Simulation summary

Task: estimate the PBEsol result for Nb6Fe2CuNi (Fmm2).
Answer: volume of the unit cell (40 atoms) 614.1 Å³

Q: What does PET-OMat-S (machine-learned potential) give for NaInB2C2 (P-3m1)?
A: The volume of the unit cell (Z = 1) is 66.88 Å³.

Q: What does PET-OMat-S (machine-learned potential) give for La2CuNi2 (Immm)?
A: The volume of the unit cell is 197.6 Å³, the number of atoms in the cell is 10 and the volume per atom is 19.76 Å³.

Task: estimate the PBEsol result for Ti3Sn (Pm-3m).
Answer: volume of the unit cell 69.66 Å³ and number of formula units Z 1